AM05+U predicts that YAu5 (F-43m) has an electronic density of states near the Fermi level (within about 0.2 eV) of 0.499 states/eV per atom.
r2SCAN+rVV10 gives Sc₂GeSe₅ (R-3m) an atomic volume of 26 Å^3/atom.
DFT-r2SCAN gives Y₂Au₃Ga₄Al intermetallic (P-4m2) a density of states at the Fermi level of 0.35 per eV per atom.
r2SCAN+SOC predicts that mobile electrons in BaSrHf₂O₆ (barium strontium hafnium oxide) (I-42m) has a Seebeck coefficient at 600 K and a carrier concentration of 1e+18 cm⁻³ of -600 uV/K, a Seebeck coefficient at 600 K and a carrier concentration of 1e+19 cm⁻³ of -403 uV/K, a Seebeck coefficient at 600 K and a carrier concentration of 1e+20 cm⁻³ of -219 uV/K and a Seebeck coefficient at 600 K and a carrier concentration of 1e+21 cm⁻³ of -88 uV/K.
r2SCAN+rVV10 predicts that ZnInSnSe₄ (zinc indium tin selenide) (Imma) has a colour parameter L* of 61, a CIE 1976 a* coordinate of 0.00, a colour coordinate b* of -6 and a CIE 1976 a,b chroma of 6.
r2SCAN+U predicts that BiTiWO₆ (bismuth titanium tungsten oxide) (C2) has a calculated density of 7.63 g/cm^3.
DFT-r2SCAN gives Ca₃Al₂As₄ (calcium aluminum arsenide) (Pnnm) (at 300 K) a median MFP of heat-carrying phonons of 24 nm, a median v_g (heat carriers) of 2.5 km/s and a median relaxation time of heat-carrying phonons of 9.8 ps.
DFT-r2SCAN predicts that MgTiO₃ (magnesium titanium oxide) (P2₁/c) has a net magnetization of 0.0 μB per atom.
DFT-r2SCAN gives Zr₂Rh₃Al intermetallic (P6₃/mmc) an unscreened intraband plasma energy of 3.59 eV, a lowest bare plasma energy over all polarisations of 2.94 eV, a lowest plasmon excitation energy of 17.69 eV, a plasmonic quality factor −ε_1/ε_2 at 633 nm of 0.23, a total solar absorptance of an opaque surface of 37 % and a visible light transmission (VLT) through a 10 nm film of 18 %.
DFT-r2SCAN gives α-Tb₂S₃ (at 300 K) a median group speed of heat-carrying modes in the direction of poorest heat conduction of 1.8 km/s and a median phonon scattering time for heat-carrying modes in the direction of poorest heat conduction of 12 ps.
DFT-r2SCAN predicts that a V(Ga)⁰ center (site 4 of 4) in In₂Ga₂P₃As (P1) (32-atom cell, from the pure elements) (remark: doubtful) has a ΔE_f of 4.0 eV.
DFT-PBEsol predicts that Fe₄Ti₃Si (iron titanium silicide) (Im-3m) (at 5 GPa) has an atomic volume of 11 Å^3/atom.
r2SCAN+U predicts that Cu(PF6)F (Imma) has an electric field gradient V_zz at Cu of 23.3 ×10²¹ V/m², an EFG asymmetry parameter η at the Cu site of 0.06, a magnitude of C_Q(Cu) of 124 MHz, a maximum copper nuclear quadrupole resonance (NQR) frequency of 62.0 MHz, an electric field gradient V_zz at P of -3.94 ×10²¹ V/m² and an EFG asymmetry parameter η at the P site of 0.08.
DFT-r2SCAN gives Co₅Al₄Ge (cobalt aluminum germanide) (P4/mmm) an electronic density of states near the Fermi level (within about 0.2 eV) of 0.338 states/eV per atom, a spin polarisation near the Fermi level of 32.99 %, a polycrystalline shear modulus in the Voigt-Reuss-Hill approximation of 99.72 GPa, a Young's modulus (Voigt–Reuss–Hill average) of 253.4 GPa, an elastic stiffness constant C11 of 259.6 GPa and an elastic stiffness constant C12 of 142.0 GPa.
r2SCAN+rVV10 gives Sr₂Mg₂Sb₃ (strontium magnesium antimonide) (C2/m) an RMS atomic displacement (Sb, a axis, 298 K) of 0.103 Å, a square root of the b-axis mean-square displacement of Sb at 298 K of 0.103 Å and a root-mean-square displacement of antimony along the c axis at 298 K of 0.099 Å.
r2SCAN+rVV10 with HSE06 band edges gives Cd vacancy in CdSe (P63mc) (site 2b at 1/3 2/3 0.25, in the growth that favours it most) (remark: further charges may be stable) a ΔE_f(q = -2) with the Fermi energy at the VBM of 3.45 eV.